First-principles data

At the r2SCAN level, Sr3Ni4Al2 (C2/m, #12) shows a bare Drude plasma energy of 3.56 eV, a smallest principal value of unscreened ħω_p of 1.85 eV, a lowest plasmon energy of 11.09 eV, a negative of the ratio of the real to the imaginary part of the permittivity at 633 nm of 0.33, a solar energy absorption of an opaque layer of 41 % and a luminous transmittance T_lum for a 10 nm thin film of 37 %.
At the r2SCAN level, Ta5Cr4Mn (P4/mmm, #123) shows a bare Drude plasma energy of 5.16 eV, a smallest principal value of unscreened ħω_p of 3.90 eV, a lowest plasmon energy of 22.68 eV, a solar energy absorption of an opaque layer of 42 %, a luminous transmittance T_lum for a 10 nm thin film of 18 % and a spectral width of the indefinite-permittivity range of 0.00 eV.
At the r2SCAN level, CaMg2Au8 (C2/m, #12) shows a bare Drude plasma energy of 5.37 eV, a smallest principal value of unscreened ħω_p of 4.67 eV, a negative of the ratio of the real to the imaginary part of the permittivity at 633 nm of 1.1, a solar energy absorption of an opaque layer of 27 %, a luminous transmittance T_lum for a 10 nm thin film of 30 % and a spectral width of the indefinite-permittivity range of 0.00 eV.
According to r2SCAN, AgSn2 (I4/mmm) has a bare Drude plasma energy of 7.96 eV, a smallest principal value of unscreened ħω_p of 6.57 eV, a lowest plasmon energy of 12.77 eV, a negative of the ratio of the real to the imaginary part of the permittivity at 633 nm of 1.2, a solar energy absorption of an opaque layer of 19 % and a luminous transmittance T_lum for a 10 nm thin film of 14 %.
According to r2SCAN, ScAuGa (P-62m, #189) has a bare Drude plasma energy of 3.24 eV, a smallest principal value of unscreened ħω_p of 0.81 eV, a lowest plasmon energy of 12.85 eV, a solar energy absorption of an opaque layer of 42 %, a luminous transmittance T_lum for a 10 nm thin film of 19 % and a spectral width of the indefinite-permittivity range of 0.45 eV.
At the r2SCAN level, Cu3Au2Zn2 (C2/m) shows a bare Drude plasma energy of 7.58 eV, a smallest principal value of unscreened ħω_p of 7.46 eV, a negative of the ratio of the real to the imaginary part of the permittivity at 633 nm of 2.3, a solar energy absorption of an opaque layer of 21 %, a luminous transmittance T_lum for a 10 nm thin film of 43 % and a spectral width of the indefinite-permittivity range of 0.00 eV.
According to r²SCAN+rVV10, LaY3Sb4 (Cmmm, #65) has a bare Drude plasma energy of 1.84 eV, a lowest plasmon energy of 14.61 eV, a solar energy absorption of an opaque layer of 60 %, a luminous transmittance T_lum for a 10 nm thin film of 36 %, a spectral width of the indefinite-permittivity range of 0.00 eV and an avg. Im ε_inter for λ from 800 to 2500 nm of 9.1.
At the r2SCAN level, B2 HfPt (Pm-3m, #221) shows a bare Drude plasma energy of 6.95 eV, a lowest plasmon energy of 2.81 eV, a transparency window width above the plasmon energy of 0.00 eV, a negative of the ratio of the real to the imaginary part of the permittivity at 633 nm of 1.2, a solar energy absorption of an opaque layer of 31 % and a luminous transmittance T_lum for a 10 nm thin film of 46 %.
According to r2SCAN, Ni5CuSi3 (P63/mcm) has a bare Drude plasma energy of 4.93 eV, a smallest principal value of unscreened ħω_p of 4.69 eV, a lowest plasmon energy of 19.36 eV, a negative of the ratio of the real to the imaginary part of the permittivity at 633 nm of 0.05, a solar energy absorption of an opaque layer of 43 % and a luminous transmittance T_lum for a 10 nm thin film of 35 %.
According to r2SCAN, Sr2RuRhGe2 (P-4m2) has a bare Drude plasma energy of 2.86 eV, a smallest principal value of unscreened ħω_p of 2.81 eV, a lowest plasmon energy of 13.62 eV, a solar energy absorption of an opaque layer of 53 %, a luminous transmittance T_lum for a 10 nm thin film of 38 % and a spectral width of the indefinite-permittivity range of 0.00 eV.
At the r2SCAN level, Nb3W (Fm-3m) shows a bare Drude plasma energy of 8.56 eV, a lowest plasmon energy of 11.67 eV, a negative of the ratio of the real to the imaginary part of the permittivity at 633 nm of 0.12, a solar energy absorption of an opaque layer of 32 %, a luminous transmittance T_lum for a 10 nm thin film of 20 % and an avg. Im ε_inter for λ from 800 to 2500 nm of 15.
According to r2SCAN, SrIn4 (C2/m, #12) has a bare Drude plasma energy of 3.89 eV, a smallest principal value of unscreened ħω_p of 2.76 eV, a lowest plasmon energy of 11.06 eV, a negative of the ratio of the real to the imaginary part of the permittivity at 633 nm of 0.20, a solar energy absorption of an opaque layer of 33 % and a luminous transmittance T_lum for a 10 nm thin film of 16 %.
At the r2SCAN level, BaAu2GaGe (I-4m2) shows a bare Drude plasma energy of 5.07 eV, a smallest principal value of unscreened ħω_p of 3.20 eV, a lowest plasmon energy of 11.36 eV, a negative of the ratio of the real to the imaginary part of the permittivity at 633 nm of 0.36, a solar energy absorption of an opaque layer of 36 % and a luminous transmittance T_lum for a 10 nm thin film of 30 %.
At the r2SCAN level, LaFe3Si2 (P6_3/mmc, #194) shows a bare Drude plasma energy of 4.00 eV, a smallest principal value of unscreened ħω_p of 3.33 eV, a lowest plasmon energy of 15.58 eV, a negative of the ratio of the real to the imaginary part of the permittivity at 633 nm of 0.13, a solar energy absorption of an opaque layer of 44 % and a luminous transmittance T_lum for a 10 nm thin film of 30 %.
According to r2SCAN, ZrCuGa (Imm2) has a bare Drude plasma energy of 3.86 eV, a smallest principal value of unscreened ħω_p of 3.21 eV, a lowest plasmon energy of 15.52 eV, a solar energy absorption of an opaque layer of 48 %, a luminous transmittance T_lum for a 10 nm thin film of 31 % and a spectral width of the indefinite-permittivity range of 0.00 eV.
According to r2SCAN, MnCoPdAl (F-43m, #216) has a bare Drude plasma energy of 5.74 eV, a lowest plasmon energy of 15.79 eV, a solar energy absorption of an opaque layer of 46 %, a luminous transmittance T_lum for a 10 nm thin film of 23 % and an avg. Im ε_inter for λ from 800 to 2500 nm of 5.3.
At the r2SCAN level, SrAu2Zn4 (P4_2/mnm, #136) shows a bare Drude plasma energy of 5.48 eV, a smallest principal value of unscreened ħω_p of 5.34 eV, a lowest plasmon energy of 10.42 eV, a negative of the ratio of the real to the imaginary part of the permittivity at 633 nm of 0.55, a solar energy absorption of an opaque layer of 30 % and a luminous transmittance T_lum for a 10 nm thin film of 22 %.
According to r2SCAN, Y5IrCu4 (P4/mmm, #123) has a bare Drude plasma energy of 4.52 eV, a smallest principal value of unscreened ħω_p of 3.81 eV, a lowest plasmon energy of 12.08 eV, a negative of the ratio of the real to the imaginary part of the permittivity at 633 nm of 0.35, a solar energy absorption of an opaque layer of 39 % and a luminous transmittance T_lum for a 10 nm thin film of 47 %.
At the r²SCAN+rVV10 level, Y5BiTe4 (I4/mmm) shows a bare Drude plasma energy of 4.96 eV, a smallest principal value of unscreened ħω_p of 4.54 eV, a lowest plasmon energy of 15.80 eV, a solar energy absorption of an opaque layer of 51 %, a luminous transmittance T_lum for a 10 nm thin film of 67 % and a spectral width of the indefinite-permittivity range of 0.00 eV.
At the r2SCAN level, AuCu3-type YSn3 shows a bare Drude plasma energy of 7.66 eV, a lowest plasmon energy of 13.95 eV, a negative of the ratio of the real to the imaginary part of the permittivity at 633 nm of 0.74, a solar energy absorption of an opaque layer of 23 %, a luminous transmittance T_lum for a 10 nm thin film of 16 % and an avg. Im ε_inter for λ from 800 to 2500 nm of 47.
At the r2SCAN level, Fe3Rh2 (P4/mmm, #123) shows a bare Drude plasma energy of 4.96 eV, a smallest principal value of unscreened ħω_p of 4.72 eV, a lowest plasmon energy of 8.70 eV, a solar energy absorption of an opaque layer of 40 %, a luminous transmittance T_lum for a 10 nm thin film of 15 % and a spectral width of the indefinite-permittivity range of 0.00 eV.
According to r2SCAN, YPS (P4/nmm, #129) has a bare Drude plasma energy of 5.01 eV, a smallest principal value of unscreened ħω_p of 0.38 eV, a lowest plasmon energy of 18.66 eV, a negative of the ratio of the real to the imaginary part of the permittivity at 633 nm of 0.36 and a solar energy absorption of an opaque layer of 49 %.
According to r²SCAN+rVV10, La3GaO (Pm-3m) has a bare Drude plasma energy of 4.02 eV, a lowest plasmon energy of 8.39 eV, a negative of the ratio of the real to the imaginary part of the permittivity at 633 nm of 0.50, a solar energy absorption of an opaque layer of 39 %, a luminous transmittance T_lum for a 10 nm thin film of 26 % and an avg. Im ε_inter for λ from 800 to 2500 nm of 29.
At the r2SCAN level, YSc2AlO (P4/mmm, #123) shows a bare Drude plasma energy of 3.83 eV, a lowest plasmon energy of 9.11 eV, a solar energy absorption of an opaque layer of 47 %, a luminous transmittance T_lum for a 10 nm thin film of 22 %, a spectral width of the indefinite-permittivity range of 0.00 eV and an avg. Im ε_inter for λ from 800 to 2500 nm of 13.
According to r2SCAN, Ca5CdPb3 (P6_3/mcm, #193) has a bare Drude plasma energy of 2.66 eV, a smallest principal value of unscreened ħω_p of 2.00 eV, a lowest plasmon energy of 11.38 eV, a solar energy absorption of an opaque layer of 46 %, a luminous transmittance T_lum for a 10 nm thin film of 24 % and a spectral width of the indefinite-permittivity range of 0.00 eV.
At the r2SCAN level, Tb2OsB6 (Pbam, #55) shows a bare Drude plasma energy of 1.68 eV, a smallest principal value of unscreened ħω_p of 1.24 eV, a lowest plasmon energy of 19.90 eV, a solar energy absorption of an opaque layer of 56 %, a luminous transmittance T_lum for a 10 nm thin film of 27 % and a spectral width of the indefinite-permittivity range of 0.00 eV.
At the r2SCAN level, ZnIn8Bi2 (Immm, #71) shows a bare Drude plasma energy of 5.62 eV, a smallest principal value of unscreened ħω_p of 5.33 eV, a lowest plasmon energy of 11.33 eV, a negative of the ratio of the real to the imaginary part of the permittivity at 633 nm of 1.4, a solar energy absorption of an opaque layer of 18 % and a luminous transmittance T_lum for a 10 nm thin film of 14 %.
At the r2SCAN level, Y2Ni3Ga6 (P-62m, #189) shows a bare Drude plasma energy of 3.53 eV, a smallest principal value of unscreened ħω_p of 2.95 eV, a lowest plasmon energy of 14.28 eV, a negative of the ratio of the real to the imaginary part of the permittivity at 633 nm of 0.42, a solar energy absorption of an opaque layer of 37 % and a luminous transmittance T_lum for a 10 nm thin film of 39 %.
At the r2SCAN level, Nb4GaC2Sb (P-6m2, #187) shows a bare Drude plasma energy of 4.23 eV, a smallest principal value of unscreened ħω_p of 2.54 eV, a lowest plasmon energy of 20.46 eV, a solar energy absorption of an opaque layer of 42 %, a luminous transmittance T_lum for a 10 nm thin film of 22 % and a spectral width of the indefinite-permittivity range of 0.00 eV.
According to r2SCAN, La3Ga2Al9 (Immm) has a bare Drude plasma energy of 3.99 eV, a smallest principal value of unscreened ħω_p of 3.75 eV, a lowest plasmon energy of 13.62 eV, a negative of the ratio of the real to the imaginary part of the permittivity at 633 nm of 0.24, a solar energy absorption of an opaque layer of 33 % and a luminous transmittance T_lum for a 10 nm thin film of 16 %.
At the r2SCAN level, Sr2RhPdIn4 (Amm2, #38) shows a bare Drude plasma energy of 4.29 eV, a smallest principal value of unscreened ħω_p of 3.73 eV, a lowest plasmon energy of 11.27 eV, a negative of the ratio of the real to the imaginary part of the permittivity at 633 nm of 0.12, a solar energy absorption of an opaque layer of 41 % and a luminous transmittance T_lum for a 10 nm thin film of 32 %.
At the r2SCAN level, Pd3SbTe (Pmc2_1, #26) shows a bare Drude plasma energy of 3.62 eV, a smallest principal value of unscreened ħω_p of 2.58 eV, a lowest plasmon energy of 15.24 eV, a negative of the ratio of the real to the imaginary part of the permittivity at 633 nm of 0.22, a solar energy absorption of an opaque layer of 39 % and a luminous transmittance T_lum for a 10 nm thin film of 28 %.